formula & space group & lab value & method & remark & result \\
\hline
N4 Ti1 W2 & No. 58 & - & DFT (r2SCAN) & - & density 10.61 g/cm³; cohesive energy 6.71 eV/atom; states at Fermi level 0.057 per eV per atom \\
amorphous Co80B10Si10 & - & - & DFT (r2SCAN) & a learned potential made the glass; some cells are partly ordered & density 8.16 g/cm³ \\
ordered ZnTe$_{0.5}$Se$_{0.5}$ & No. 160 & - & DFT (r2SCAN) & - & density 5.47 g/cm³; energy above competing phases 31 meV/atom; cohesive energy 2.61 eV/atom \\
Ba3 Mg1 O8 Si2 & No. 164 & - & DFT (r2SCAN) & - & density 5.18 g/cm³; energy above competing phases 5 meV/atom; cohesive energy 6.07 eV/atom \\
Ta$_{6}$Co$_{7}$ μ phase & - & - & DFT (r2SCAN) & - & density 14.21 g/cm³; cohesive energy 6.34 eV/atom \\
HfTaN3 & R3c & - & DFT (r2SCAN) & - & density 11.09 g/cm³; energy above competing phases 39 meV/atom; cohesive energy 7.25 eV/atom \\
BaRuB & P4/nmm & - & vdW-DF3-opt2 & - & density 5.42 g/cm³; energy above competing phases 7 meV/atom; states at Fermi level 0.78 per eV per atom \\
BiGa3O6 & C2/m & - & r²SCAN+rVV10 & - & density 6.67 g/cm³; energy above competing phases 26 meV/atom; cohesive energy 4.81 eV/atom \\
Fe3 Lu2 Ru1 & No. 194 & - & DFT (PBEsol) & - & density 11.49 g/cm³; states at Fermi level 0.88 per eV per atom \\
Hf1 Ra1 S3 & No. 194 & - & r²SCAN+rVV10 & - & density 6.45 g/cm³; energy above competing phases 37 meV/atom; cohesive energy 5.62 eV/atom \\
Co4 In1 Zr1 & No. 216 & - & DFT (r2SCAN) & - & density 8.75 g/cm³ \\
Os1 Re8 Ru1 & No. 38 & - & DFT (r2SCAN) & - & density 20.38 g/cm³; energy above competing phases 11 meV/atom; states at Fermi level 0.77 per eV per atom \\
amorphous Ge12Se50Te38 & - & - & r²SCAN+rVV10 & a learned potential made the glass & density 4.88 g/cm³ \\
ordered Al$_{0.5}$Ga$_{0.5}$NbSb & No. 115 & - & DFT (r2SCAN) & - & density 7.493 g/cm³; mean distance to the nearest neighbour 2.769 Å; lattice constant a 3.730 Å; lattice constant c 8.381 Å; mean distance from the Al site to its 8 nearest neighbours 2.739 Å \\
B3 Rh7 & No. 186 & density 10.823 g/cm³ (X-ray) & DFT (r2SCAN) & - & density 10.78 g/cm³; energy above competing phases 19 meV/atom; cohesive energy 5.93 eV/atom; states at Fermi level 0.96 per eV per atom \\
Fe4 Hf3 Ta1 & No. 123 & - & OFR2 & - & density 13.21 g/cm³; states at Fermi level 0.59 per eV per atom \\